Calculated properties

| compound | space group | system | method | result |
|---|---|---|---|---|
| NiSi/CdS(000-1) stack | - | - | r²SCAN | interface energy 1.35 J m-2 |
| Rh2CuZn3 intermetallic | Cmmm | at the lattice parameters of Rh2AgZn3 | GGA-PBEsol | minimum optical phonon frequency ω_min at the Γ point (imaginary modes negative) 61.59 1/cm |
| scandium indium sulfide (Sc2In2S) | R-3m | - | r²SCAN | mean Bader atomic volume of scandium 12.2 Å³; mean Bader atomic volume of indium 32.4 Å³; mean Bader atomic volume of sulfur 23.7 Å³ |
| MgGa2O4 | Pnma | - | HSE | calculated smallest direct band-gap energy Eg,dir 4.95 eV; calculated band gap with SOC 4.86 eV |